formula & symmetry & method & remark & result \\
\hline
As$_{2}$Se$_{3}$ (arsenic selenide) & C2/m & SevenNet-l3i5+D3(BJ) (machine-learned potential) & - & volume of the conventional unit cell 461.3 Å³; number of formula units Z 4 \\
Sr$_{24}$CrHf$_{3}$O$_{32}$ & P4/mmm & r²SCAN & - & unit-cell volume (Z = 1) 1030 Å³ \\
Ti$_{3}$Ni$_{2}$Ga$_{3}$ & P$\bar{6}$2m & r²SCAN & - & volume of the unit cell 115.2 Å³; number of formula units Z 1 \\
Cu$_{2}$Ge$_{3}$O$_{8}$ & C2/m & GGA-PBEsol & not the ground state & volume of the conventional unit cell 269.4 Å³; number of formula units Z 2 \\
In$_{3}$Al$_{3}$P$_{4}$As$_{2}$ & P3m1 & r²SCAN & - & conventional cell volume 285.8 Å³; number of atoms in the cell 12; volume per atom 23.82 Å³ \\
C$_{4}$H$_{10}$N$_{8}$NiS$_{2}$ & C2/c & r2SCAN+rVV10 & - & cell volume V 949.0 Å³; number of atoms in the cell 100 \\
Nb$_{4}$InC$_{2}$Se & P$\bar{6}$m2 & r²SCAN & - & volume of the conventional unit cell (Z = 1) 122.3 Å³; volume per atom 15.29 Å³ \\
Be$_{2}$Zn$_{2}$Se$_{3}$Te & R3m & rSCAN & - & conventional cell volume (hexagonal axes) 512.7 Å³; number of formula units Z 3; volume per atom 21.36 Å³ \\
NpAuPb & F$\bar{4}$3m & r²SCAN & - & cell volume V 331.7 Å³; number of atoms in the cell 12 \\
NiPd$_{3}$Si$_{8}$ & Pm$\bar{3}$m & r²SCAN & - & unit cell volume 183.1 Å³; number of atoms in the cell 12 \\
ordered HgS$_{0.5}$Te$_{0.5}$ & P3m1 & r²SCAN & - & unit-cell volume (4 atoms) 123.2 Å³; volume per atom 30.79 Å³ \\
stannite Ag$_{2}$ZnSiS$_{4}$ & - & SevenNet-0 (machine-learned potential) & - & unit cell volume 341.6 Å³; number of atoms in the cell 16; volume per atom 21.35 Å³ \\
AgCu$_{5}$Sn$_{2}$ & Amm2 & r²SCAN & - & unit cell volume (16 atoms) 238.8 Å³ \\
HfNiSi2 & Pmn21 & AM05 & - & volume of the conventional unit cell (8 atoms) 109.6 Å³ \\
Sc$_{4}$Zr$_{2}$Bi$_{2}$ON & I4/mmm & optB86b-vdW & - & cell volume V (Z = 2) 363.0 Å³ \\
Zn$_{3}$Si$_{2}$GeP$_{6}$ & C2 & vdW-DF3-opt2 & - & unit cell volume (24 atoms) 462.8 Å³; volume per atom 19.28 Å³ \\
GaSiAsSe & P$\bar{6}$m2 & r2SCAN+D4 & - & unit cell volume 190.5 Å³; number of atoms in the cell 8; volume per atom 23.81 Å³ \\
SrCa$_{2}$GeS$_{4}$ & Pm & r²SCAN & - & unit-cell volume 1165 Å³; number of formula units Z 6 \\
Cr3GeB4 & Pmmm & GGA-PBEsol & - & volume of the unit cell 68.32 Å³; number of atoms in the cell 8 \\
Pt$_{2}$CrO$_{7}$ & Pm & r2SCAN+rVV10 & - & cell volume V 868.0 Å³; number of formula units Z 8 \\
Zr6AgGa2 & P-62m & SevenNet-0 (machine-learned potential) & - & unit cell volume 190.9 Å³; number of formula units Z 1 \\
KMnVO$_{4}$ & R$\bar{3}$ & r2SCAN+U & - & cell volume V (hexagonal axes, Z = 6) 669.9 Å³ \\
MgZnSSe & P2/m & PET-OMat-S (machine-learned potential) & - & volume of the unit cell 150.0 Å³; number of formula units Z 2; volume per atom 18.75 Å³ \\
SiSe2 & Ibam & PET-OMat-S+D3(BJ) (machine-learned potential) & - & unit cell volume 324.9 Å³; number of formula units Z 4 \\
ScAl3O6 & R-3 & MACE-MPA-0+D3(BJ) (machine-learned potential) & - & volume of the unit cell (hexagonal axes) 304.6 Å³; number of atoms in the cell 30 \\
ordered AlP$_{0.2}$As$_{0.4}$Sb$_{0.4}$ & Imm2 & GGA-PBEsol & - & unit cell volume (20 atoms) 493.7 Å³ \\
Li$_{2}$Pb$_{3}$ZrSe$_{6}$ & C2/m & r2SCAN+rVV10 & - & unit cell volume (24 atoms) 597.1 Å³; volume per atom 24.88 Å³ \\
GaB$_{2}$NAs$_{2}$ & P3m1 & DFT-LDA & - & unit-cell volume (Z = 1) 76.96 Å³ \\
Na$_{2}$LaBiSe$_{4}$ & P2/m & PET-OMat-S (machine-learned potential) & - & volume of the conventional unit cell 226.8 Å³; number of formula units Z 1 \\
CeZnGe & P6$_{3}$/mmc & SevenNet-l3i5 (machine-learned potential) & - & cell volume (Z = 2) 132.9 Å³ \\
AgAu$_{5}$Sn$_{2}$ & I4/mmm & HSE & - & unit cell volume (Z = 2) 304.2 Å³ \\
ordered AlSe$_{0.25}$S$_{0.75}$ & P3m1 & PBE+D3(BJ) & - & volume of the conventional unit cell (8 atoms) 177.1 Å³ \\